r2SCAN gives CoAgSn2 [P-3m1, No. 164] a phonon-limited in-plane resistivity ρ_ab at 300 K of 10.65 uOhm cm, an e-ph resistivity at 300 K (I ∥ c) of 60.95 uOhm cm, an electron-phonon coupling constant λ of 0.415 and an average distance an electron travels between collisions at 300 K of 7.417 nm.
r2SCAN gives ZrAuGa2 [P4/mmm, No. 123] a phonon-limited in-plane resistivity ρ_ab at 300 K of 20.81 uOhm cm, an e-ph resistivity at 300 K (I ∥ c) of 16.45 uOhm cm, an electron-phonon coupling constant λ of 0.398 and an average distance an electron travels between collisions at 300 K of 8.635 nm.